DFT results

formula  symmetry  functional  unit cell volume [Å³]  number of atoms in the cell
W$_{3}$Mo$_{4}$ intermetallic  I4/mmm  PBEsol  216.8  14